## B₄Mo₃V (Cmc2₁), Cmc21 order with 50% unlike pairs
r2SCAN-L results
remark: doubtful: it includes the strain energy of another functional's geometry
ΔE relative to the Pm configuration: 4.413 meV/atom